{"formula": "anatase TiO2", "case": "titanium vacancy defect (VTi)", "xc": "HSE06", "remark": "the host may rearrange around v_Ti(0)", "(0/4−) thermodynamic transition level above the valence band edge [eV]": 1.85, "(0/4−) thermodynamic transition level below the conduction band edge [eV]": 1.80}
{"formula": "tetragonal AgCuAl2Te4", "sg": "#82", "case": "aluminum antisite on the copper site (AlCu)", "xc": "DD-RSH-CAM", "remark": "further charges may be stable", "(2+/0) thermodynamic transition level above the valence band edge [eV]": 1.34, "(2+/0) thermodynamic transition level below the conduction band edge [eV]": 1.20, "(0/3−) thermodynamic transition level above the valence band edge [eV]": 2.42, "(0/3−) thermodynamic transition level below the conduction band edge [eV]": 0.13}
{"formula": "tetragonal Sr2InTaO6", "sg": "#87", "case": "lanthanum substituting for strontium (LaSr)", "xc": "r²SCAN with HSE06 band edges", "remark": "further charges may be stable; The perfect crystal gains by a distortion that a defect or a carrier set off in another calculation, so it is probably unstable at 0 K, and these numbers are for the undistorted form", "(+/−) thermodynamic transition level above the valence band edge [eV]": 4.90, "(+/−) thermodynamic transition level below the conduction band edge [eV]": 1.00}
{"formula": "tetragonal Ag2MgSiS4", "sg": "#82", "case": "hydrogen interstitial (H_i)", "xc": "HSE06", "(+/−) thermodynamic transition level above the valence band edge [eV]": 1.87, "(+/−) thermodynamic transition level below the conduction band edge [eV]": 1.06}
{"formula": "La2Zr2O7", "sg": "Fd-3m", "case": "interstitial O", "xc": "r²SCAN with HSE06 band edges", "(0/2−) thermodynamic transition level above the valence band edge [eV]": 1.24, "(0/2−) thermodynamic transition level below the conduction band edge [eV]": 4.37}
{"formula": "β-SnB4O7", "case": "antimony substituting for tin (SbSn)", "xc": "HSE06", "remark": "further charges may be stable", "(+/0) thermodynamic transition level above the valence band edge [eV]": 3.18, "(+/0) thermodynamic transition level below the conduction band edge [eV]": 1.61, "(0/−) thermodynamic transition level above the valence band edge [eV]": 3.87, "(0/−) thermodynamic transition level below the conduction band edge [eV]": 0.92}
{"formula": "orthorhombic Ti3SnO8", "sg": "#71", "case": "titanium vacancy defect (VTi), 2a (0, 0, 0)", "xc": "HSE06", "remark": "By its imaginary polar vibration the perfect crystal would distort at 0 K, and these numbers are for the undistorted form", "(−/4−) thermodynamic transition level above the valence band edge [eV]": 1.18, "(−/4−) thermodynamic transition level below the conduction band edge [eV]": 2.20}
{"formula": "triclinic SrGeO3", "sg": "#2", "case": "fluorine substituting for oxygen (FO), Wyckoff 2i, at 0.04 0.41 0.4 in direct coordinates", "xc": "HSE06", "(+/−) thermodynamic transition level above the valence band edge [eV]": 3.84, "(+/−) thermodynamic transition level below the conduction band edge [eV]": 1.41}
{"formula": "cubic ordered AlSb0.125As0.875", "sg": "#216", "case": "hydrogen interstitial (H_i)", "xc": "HSE06", "(+/−) thermodynamic transition level above the valence band edge [eV]": 0.74, "(+/−) thermodynamic transition level below the conduction band edge [eV]": 0.95}
{"formula": "BaSi4O9", "sg": "P321", "case": "P on Si's site, site 6g at 0.15 0.66 0.41", "xc": "DD-RSH-CAM", "(+/−) thermodynamic transition level above the valence band edge [eV]": 6.80, "(+/−) thermodynamic transition level below the conduction band edge [eV]": 1.91}
{"formula": "tetragonal CsBa2Ta3O10", "sg": "#123", "case": "oxygen vacancy defect (VO), 2h site at (0.5, 0.5, 0.1)", "xc": "HSE06", "remark": "further charges may be stable", "(2+/+) thermodynamic transition level above the valence band edge [eV]": 3.34, "(2+/+) thermodynamic transition level below the conduction band edge [eV]": 0.04, "(+/0) thermodynamic transition level above the valence band edge [eV]": 3.38, "(+/0) thermodynamic transition level below the conduction band edge [eV]": 0.00}
{"formula": "monoclinic LaY3O6", "sg": "#5", "case": "lanthanum self-interstitial (La_i)", "xc": "r²SCAN with HSE06 band edges", "(3+/2+) thermodynamic transition level above the valence band edge [eV]": 3.72, "(3+/2+) thermodynamic transition level below the conduction band edge [eV]": 1.47, "(2+/+) thermodynamic transition level above the valence band edge [eV]": 4.27, "(2+/+) thermodynamic transition level below the conduction band edge [eV]": 0.92, "(+/0) thermodynamic transition level above the valence band edge [eV]": 4.40, "(+/0) thermodynamic transition level below the conduction band edge [eV]": 0.79}
{"formula": "tetragonal ThNBr", "sg": "#129", "case": "carbon substituting for nitrogen (CN)", "xc": "r²SCAN+rVV10 with HSE06 band edges", "remark": "further charges may be stable", "(3+/−) thermodynamic transition level above the valence band edge [eV]": 1.58, "(3+/−) thermodynamic transition level below the conduction band edge [eV]": 2.05}
{"formula": "4H-SiC", "sg": "#186", "case": "pair made of titanium substituting for silicon and scandium substituting for silicon (TiSi–ScSi)", "xc": "r2SCAN", "(0/−) thermodynamic transition level above the valence band edge [eV]": 0.18}
{"formula": "orthorhombic La4Bi2S9", "sg": "#62", "case": "nitrogen substituting for sulfur (NS), 4c position, (x, y, z) = (0.44, 0.25, 0.21)", "xc": "HSE06", "(+/−) thermodynamic transition level above the valence band edge [eV]": 0.72, "(+/−) thermodynamic transition level below the conduction band edge [eV]": 0.98}
{"formula": "ordered Hf0.5Zr0.5O2", "sg": "#7", "case": "pair made of silicon substituting for hafnium and silicon substituting for hafnium (SiHf–SiHf), ordered alloy structure", "xc": "HSE06", "(+/0) thermodynamic transition level above the valence band edge [eV]": 1.22, "(+/0) thermodynamic transition level below the conduction band edge [eV]": 4.36}
{"formula": "SrCa3Te4", "sg": "Cmmm", "case": "Li on Ca's site, site 4f at 0.25 0.25 0.5", "xc": "HSE06", "remark": "further charges may be stable", "(0/−) thermodynamic transition level above the valence band edge [eV]": 0.05, "(0/−) thermodynamic transition level below the conduction band edge [eV]": 2.26}
{"formula": "orthorhombic Sr3AlP3", "sg": "#64", "case": "strontium self-interstitial (Sr_i)", "xc": "r²SCAN+rVV10 with HSE06 band edges", "remark": "further charges may be stable", "(2+/+) thermodynamic transition level above the valence band edge [eV]": 1.66, "(2+/+) thermodynamic transition level below the conduction band edge [eV]": 0.14, "(+/0) thermodynamic transition level above the valence band edge [eV]": 1.76, "(+/0) thermodynamic transition level below the conduction band edge [eV]": 0.03}
{"formula": "CsNaTe", "sg": "P4/nmm", "case": "interstitial H", "xc": "HSE06", "(+/−) thermodynamic transition level above the valence band edge [eV]": 1.55, "(+/−) thermodynamic transition level below the conduction band edge [eV]": 1.34}
{"formula": "monoclinic Cu3PSe3S", "sg": "#8", "case": "hydrogen interstitial (H_i)", "xc": "r²SCAN with HSE06 band edges", "(+/−) thermodynamic transition level above the valence band edge [eV]": 0.51, "(+/−) thermodynamic transition level below the conduction band edge [eV]": 0.62}
{"formula": "monoclinic Na2Te2O5", "sg": "#15", "case": "tellurium vacancy defect (VTe), 8f site at (0.06, 0.5, 0.18)", "xc": "r²SCAN with HSE06 band edges", "(3−/4−) thermodynamic transition level above the valence band edge [eV]": 3.42, "(3−/4−) thermodynamic transition level below the conduction band edge [eV]": 0.67}
{"formula": "monoclinic Cu2CdGeSeS3", "sg": "#8", "case": "germanium vacancy defect (VGe)", "xc": "HSE06", "(2+/+) thermodynamic transition level above the valence band edge [eV]": 0.41, "(2+/+) thermodynamic transition level below the conduction band edge [eV]": 1.00, "(−/2−) thermodynamic transition level above the valence band edge [eV]": 1.06, "(−/2−) thermodynamic transition level below the conduction band edge [eV]": 0.35}
{"formula": "monoclinic Li2In2SiSe6", "sg": "#9", "case": "lithium antisite on the indium site (LiIn), 4a (0.34, 0.07, 0.01)", "xc": "HSE06", "remark": "further charges may be stable", "(0/2−) thermodynamic transition level above the valence band edge [eV]": 1.02, "(0/2−) thermodynamic transition level below the conduction band edge [eV]": 1.44}
{"formula": "a-Al0.4O0.6", "case": "rhenium substituting for aluminum (ReAl), ⟨…⟩ over sites", "xc": "HSE06", "remark": "this method failed its lab check; a learned potential made the glass", "(0/−) thermodynamic transition level above the valence band edge [eV]": 4.44, "(0/−) thermodynamic transition level below the conduction band edge [eV]": 1.02}